Computed values

Formula & Symmetry & Functional & Result \\
\hline
MoSiC2 & R3m & r2SCAN & resistivity times mean free path, ρλ (in the basal plane) 15.60 10⁻¹⁶ Ω m²; resistivity times mean free path, ρλ (along c) 51.88 10⁻¹⁶ Ω m² \\
Zr2I3Br & Pmn21, orthorhombic & r2SCAN+rVV10 & density-of-states mass of the electrons 5.07 mₑ; electron mass in the lightest direction 0.44 mₑ; electrons' distance to the next band at their edge 0.00 eV; density-of-states mass of the holes 1.37 mₑ; hole mass in the lightest direction 0.84 mₑ; hole mass in the heaviest direction 1.13 mₑ \\